First-principles data

Calculations on hexagonal PbZn3LaSi in P63/mmc with PET-OMat-S (machine-learned potential) yield a unit cell volume (12 atoms) of 261.8 Å³ and a volume per atom of 21.82 Å³.
With r2SCAN+rVV10, we obtain for cubic Au2MgSc in Fm-3m a unit cell volume of 290.1 Å³, a number of formula units Z of 4 and a volume per atom of 18.13 Å³.
With r²SCAN, we obtain for tetragonal CuNa2LiO2 in I4/mmm a unit cell volume (12 atoms) of 165.7 Å³.
Calculations on monoclinic TiZr2HfSe8 in P2/m with rev-vdW-DF2 yield a unit cell volume of 289.4 Å³, a number of formula units Z of 1 and a volume per atom of 24.12 Å³.
With r²SCAN, we obtain for tetragonal Al2La3O7 in I4/mmm a unit cell volume of 287.5 Å³, a number of atoms in the cell of 24 and a volume per atom of 11.98 Å³.
Calculations on rhombohedral SnAl2ZnO6 in R3 with HSE yield a unit cell volume (hexagonal axes) of 292.1 Å³, a number of formula units Z of 3 and a volume per atom of 9.736 Å³.
Calculations on tetragonal Pb2STe in P4/mmm with GGA-PBE yield a unit cell volume of 126.6 Å³ and a number of atoms in the cell of 4.
Calculations on Mo3Ag in Pm-3m with LDA yield a unit cell volume of 60.05 Å³ and a number of formula units Z of 1.
With HSE, we obtain for monoclinic Al2Ga3InP6 in C2 a unit cell volume (Z = 2) of 510.0 Å³.
With PET-OMat-S (machine-learned potential), we obtain for orthorhombic AuPdCoFe3 in Amm2 a unit cell volume of 160.3 Å³ and a number of atoms in the cell of 12.
Calculations on rhombohedral BiSiTe3 in R-3 with r2SCAN+D4 yield a unit cell volume (hexagonal axes, Z = 6) of 1021 Å³ and a volume per atom of 34.02 Å³.
Calculations on PbZrCl2 in P-6m2 with optB86b-vdW yield a unit cell volume (4 atoms) of 104.3 Å³.
Calculations on cubic CoV3 in Fm-3m with r²SCAN yield a unit cell volume (16 atoms) of 198.4 Å³.
Calculations on monoclinic C8H9F8N4NiP in C2/c with r2SCAN+rVV10 yield a unit cell volume (124 atoms) of 1143 Å³.
Calculations on trigonal Cr2SbTe6 in P-31m with GGA-PBEsol yield a unit cell volume (Z = 1) of 239.8 Å³.
Calculations on orthorhombic VNbTaN3 in Amm2 with r²SCAN yield a unit cell volume of 121.6 Å³, a number of atoms in the cell of 12 and a volume per atom of 10.14 Å³.